Simulation summary

According to r2SCAN, Re2Al (space group I4/mmm, tetragonal) (face: (1 1 0)) (remark: on (110)) has a potential of zero charge in r2SCAN of 0.03 V and a double layer's capacitance in r2SCAN of 15.9 μF/cm².